Within r2SCAN, rhombohedral Ba₂OS in R-3m is found to have a proportion of oxygen p states at the valence band edge of 25 %.